| Formula | Space group | Functional | Remark | Result |
|---|---|---|---|---|
| B3 MgS | - | r2SCAN+rVV10 | - | volume of the conventional unit cell (8 atoms) 180.1 Å³ |
| CrB-type CaSi | Cmcm | LDA | - | volume of the conventional unit cell 177.6 Å³; number of atoms in the cell 8 |
| Na2PtF6 | P321, No. 150 | r2SCAN | - | volume of the conventional unit cell 382.6 Å³; number of formula units Z 3 |
| HgZn2S3 | Imm2, No. 44 | HSE06 | - | volume of the conventional unit cell 261.1 Å³; number of atoms in the cell 12 |
| Li15Cu8Si8 | F-43m, No. 216 | r2SCAN | - | volume of the conventional unit cell 1543 Å³; number of formula units Z 4 |
| Cs3As7 | F-43m, No. 216 | HSE06 | - | volume of the conventional unit cell (160 atoms) 16080 Å³; volume per atom 100.5 Å³ |
| Na2TlInBr4 | P2/m, No. 10 | r2SCAN+SOC | - | volume of the conventional unit cell (8 atoms) 250.3 Å³ |
| MnSn2O6 | P42/mnm, No. 136 | r2SCAN+U | - | volume of the conventional unit cell (18 atoms) 200.5 Å³ |
| CdMg2O3 | P3m1, No. 156 | RPBE | - | volume of the conventional unit cell (Z = 1) 84.89 Å³ |
| NaAg3C4N4S4 | P1, No. 1 | PET-OMAD-S (machine-learned potential) | - | volume of the conventional unit cell 292.6 Å³; number of atoms in the cell 16 |
| C2H12FFeN6O8S2 | C2/c | r2SCAN+rVV10 | - | volume of the conventional unit cell 1197 Å³; number of formula units Z 4; volume per atom 9.350 Å³ |
| In3ScN4 | P3m1 | PBEsol | - | volume of the conventional unit cell 121.2 Å³; number of formula units Z 1 |
| Pd2In3 | P-3m1 | RPBE | - | volume of the conventional unit cell 106.9 Å³; number of formula units Z 1 |
| SnPb3Se2Te2 | Fmm2, No. 42 | r2SCAN | - | volume of the conventional unit cell 1040 Å³; number of atoms in the cell 32 |
| NiTa2Se6 | C2/m, No. 12 | rVV10 | - | volume of the conventional unit cell 406.4 Å³; number of formula units Z 2; volume per atom 22.58 Å³ |
| SrRh2Si2 | I4/mmm, No. 139 | HSE06 | - | volume of the conventional unit cell 178.1 Å³; number of atoms in the cell 10 |
| FeSb2 | Pnnm, No. 58 | PBEsol | - | volume of the conventional unit cell (6 atoms) 115.8 Å³ |
| CsKNa2Mg4As4 | I4mm, No. 107 | PET-OMAD-S (machine-learned potential) | - | volume of the conventional unit cell (24 atoms) 640.1 Å³; volume per atom 26.67 Å³ |
| GeBiSbSe4 | I-4m2, No. 119 | vdW-DF-C09 | - | volume of the conventional unit cell 381.0 Å³; number of formula units Z 2 |
| Ti8ZnBi2 | C2/m | r2SCAN | - | volume of the conventional unit cell (22 atoms) 408.8 Å³ |
| fluorite-type FeSi2 | - | PBEsol | - | volume of the conventional unit cell (12 atoms) 154.0 Å³ |
| Mg14NbGa | Amm2, No. 38 | r2SCAN | - | volume of the conventional unit cell (Z = 2) 682.9 Å³ |
| Lu6C2O2N | C2/m, No. 12 | r2SCAN | - | volume of the conventional unit cell (22 atoms) 332.0 Å³ |
| MnCu3As2 | P4mm | r2SCAN | - | volume of the conventional unit cell 87.78 Å³; number of atoms in the cell 6 |
| fcc Hg | - | r2SCAN | - | volume of the conventional unit cell 110.4 Å³; number of atoms in the cell 4; volume per atom 27.61 Å³ |
| TiSi2O6 | C2 | MACE-MPA-0 (machine-learned potential) | - | volume of the conventional unit cell (18 atoms) 274.0 Å³; volume per atom 15.22 Å³ |
| MnNi2Zn2 | C2/m, No. 12 | r2SCAN | - | volume of the conventional unit cell 121.4 Å³; number of formula units Z 2; volume per atom 12.14 Å³ |
| L21 Fe2VSi | - | r2SCAN | - | volume of the conventional unit cell 178.1 Å³; number of atoms in the cell 16 |
| Zr6AlGa2N3 | C2/m, No. 12 | TM | - | volume of the conventional unit cell (Z = 2) 385.0 Å³ |
| LaNi3PtAl6 | Amm2, No. 38 | HSE06 | - | volume of the conventional unit cell 341.0 Å³; number of formula units Z 2; volume per atom 15.50 Å³ |
| CoF3 | C2/m, No. 12 | r2SCAN+U | - | volume of the conventional unit cell (32 atoms) 406.1 Å³ |
| Ba2FeNbO6 | Pmm2 | PET-OMat-S (machine-learned potential) | not the ground state | volume of the conventional unit cell (Z = 1) 140.2 Å³ |